Computed values

1. ZrCuZn5 [P4/mmm]: DFT (r2SCAN) Zr 4d partial density of states at the Fermi level per eV per Zr atom 1.30, Cu 3d partial density of states at the Fermi level per eV per Cu atom 0.079, Zn 3d partial density of states at the Fermi level per eV per Zn atom 0.011
2. Rh2NiGe [Fmmm]: DFT (r2SCAN) Rh 4d partial density of states at the Fermi level per eV per Rh atom 0.81, Ni 3d partial density of states at the Fermi level per eV per Ni atom 0.88, Ge 4s partial density of states at the Fermi level per eV per Ge atom 0.11, Ge 4p partial density of states at the Fermi level per eV per Ge atom 0.14
3. tetragonal Ba4ClSe3 [I4/mmm, tetragonal]: r2SCAN+rVV10 Ba 5d partial density of states at the Fermi level per eV per Ba atom 0.50, Se 4p partial density of states at the Fermi level per eV per Se atom 0.030, Cl 3p partial density of states at the Fermi level per eV per Cl atom 0.015
4. tetragonal IrPt9Rh2 [P4/mmm, tetragonal]: DFT (r2SCAN) Rh 4d partial density of states at the Fermi level per eV per Rh atom 2.14, Ir 5d partial density of states at the Fermi level per eV per Ir atom 1.94, Pt 5d partial density of states at the Fermi level per eV per Pt atom 1.47